Simulation summary

r2SCAN run on zinc selenide in R3m, No. 160 finished: conventional cell volume (hexagonal axes) = 682.1 Å³, number of atoms in the cell = 30
PET-OMat-S (machine-learned potential) run on LaVN₂ in P3₁21, No. 152 finished: unit cell volume (Z = 3) = 180.3 Å³